We ran r2SCAN meta-GGA on Mg3Sb in I4/mmm and found that its CIELAB lightness is 83, its a* (CIELAB colour) is 0.00, its CIELAB b* is 2 and its chroma (C*_ab) is 2.

When PtIr2Mg3La3 in P-62m is calculated with r2SCAN meta-GGA, the CIELAB lightness is 78, the a* (CIELAB colour) is -1, the CIELAB b* is 1 and the chroma (C*_ab) is 1.

We ran r2SCAN meta-GGA on Ag5IrSc6 in Immm and found that its CIELAB lightness is 69, its a* (CIELAB colour) is 7, its CIELAB b* is 9 and its chroma (C*_ab) is 11.

When Sn4Pt3Rh in P2/m is calculated with r2SCAN meta-GGA, the CIELAB lightness is 78, the a* (CIELAB colour) is 2, the CIELAB b* is 1 and the chroma (C*_ab) is 2.

When Ga6Pd4La in P-6m2 is calculated with r2SCAN meta-GGA, the CIELAB lightness is 83, the a* (CIELAB colour) is 2, the CIELAB b* is 11 and the chroma (C*_ab) is 11.

When Co2NbTi in P4/mmm is calculated with r2SCAN meta-GGA, the CIELAB lightness is 76, the a* (CIELAB colour) is 2, the CIELAB b* is -2 and the chroma (C*_ab) is 3.

When Ni2PaH6 in P6/mmm is calculated with r2SCAN meta-GGA, the CIELAB lightness is 70, the a* (CIELAB colour) is -3, the CIELAB b* is 1 and the chroma (C*_ab) is 3.

When Au2IrSc3 in P4/mmm is calculated with r2SCAN meta-GGA, the CIELAB lightness is 68, the a* (CIELAB colour) is 11, the CIELAB b* is 13 and the chroma (C*_ab) is 17.

When IrErSi in Pnma is calculated with r2SCAN meta-GGA, the CIELAB lightness is 70, the a* (CIELAB colour) is -1, the CIELAB b* is -1 and the chroma (C*_ab) is 1.

When In6ZrY in P4/mmm is calculated with r2SCAN meta-GGA, the CIELAB lightness is 85, the a* (CIELAB colour) is -3, the CIELAB b* is 3 and the chroma (C*_ab) is 4.

When La4SeS3 in Cmmm is calculated with r2SCAN+rVV10, the CIELAB lightness is 62, the a* (CIELAB colour) is 30, the CIELAB b* is 18 and the chroma (C*_ab) is 35.

We ran r2SCAN meta-GGA on GaInPd2 in P4/mmm and found that its CIELAB lightness is 77, its a* (CIELAB colour) is 0.00, its CIELAB b* is 5 and its chroma (C*_ab) is 5.